| compound | symmetry | system | method | remark | result |
|---|---|---|---|---|---|
| radium iron oxide (Ra3Fe2O8) | R-3m | - | r2SCAN+U | - | sizes of spin moments (with spin-orbit coupling, Fe) 2.36 μB |
| Ba2AgRuO6 | Pmmn | - | r2SCAN meta-GGA | - | nearest neighbours (Ru–O) 1.90 Å; nearest neighbours (Ag–O) 2.18 Å; nearest neighbours (Ba–O) 2.73 Å |
| Ag2Al intermetallic | I4/mmm | - | HSE06 hybrid DFT | - | density of states within about 0.2 eV of the Fermi level 0.189 states/eV per atom; mean Fermi velocity 13.81 10⁵ m/s |
| orthorhombic Ca2Sn | - | - | r2SCAN meta-GGA | - | bulk modulus 33 GPa |
| zinc mercury titanium oxide (ZnHgTi2O6) | R3 | +1.2% uniaxial strain along [0001] | DFT (PBEsol) | - | volume 11.2 Å³ per atom |
| Rb3Nb(O2)4 | I-42m | holes | HSE06 + SOC | The holes are so heavy that they may hop rather than move in bands, which the calculation assumes | Seebeck coefficient at 600 K (doping 1e+18 per cm³) 799 μV/K; Seebeck coefficient at 600 K (doping 1e+19 per cm³) 600 μV/K; Seebeck coefficient at 600 K (doping 1e+20 per cm³) 402 μV/K; Seebeck coefficient at 600 K (doping 1e+21 per cm³) 202 μV/K |
| MnPd10 intermetallic | C2/m | - | MS-B86bl | - | density of states within about 0.4 eV of the Fermi level 1.227 states/eV per atom; spin polarisation near the Fermi level -2.63 %; largest spin moment on one atom 4.051 μB |
| CuNiSe2 | P-1 | - | HSE06 hybrid DFT | - | calculated band gap 0.00 eV |
| Rb2VO3 | Cmce | - | r2SCAN+U | - | largest atomic moment 0.65 μB; magnetisation 0.00 T; lead of parallel spins over the best other order -49 meV per magnetic atom |
| AlSBr | Pca21 | - | r2SCAN+rVV10 | - | electron mass (along c) 0.56 m_e; electron mass (along a) 1.8 m_e; electron mass (along b) 21 m_e |
| RbEu(SeO4)2 | C2/m | - | HSE06 hybrid DFT | - | calculated band gap 3.47 eV |
| P63/mmc Co(0001) on R-3 MnTiO3(0001) | - | - | r2SCAN+rVV10 with HSE06 band edges | this method failed a lab check: a barrier's change between two metals on one substrate | electron barrier 1.81 eV; hole barrier 1.55 eV |